Formula & Symmetry & Method & Js [T] & Spin polarisation P(EF) [%] \\
\hline
AgNiAuO4 (silver nickel gold oxide) & Imma & r²SCAN+U & 0.23 & 34 \\